Simulation summary

When VSn2PtS8 [P2/m] is calculated with r2SCAN+rVV10, the unit cell volume (Z = 1) is 248.7 Å³. When Ru₈Cu₂Ni₃CoPt₂ [I4mm] is calculated with SevenNet-l3i5 (machine-learned potential), the unit cell volume (32 atoms) is 424.0 Å³ and the volume per atom is 13.25 Å³. We ran LAK on Be₂CaP₂ [P3̄m1] and found that its unit cell volume (Z = 1) is 80.70 Å³ and its volume per atom is 16.14 Å³. We ran DFT (PBEsol) on TaNaS₃ [R3c] and found that its unit cell volume (hexagonal axes, 30 atoms) is 622.5 Å³ and its volume per atom is 20.75 Å³.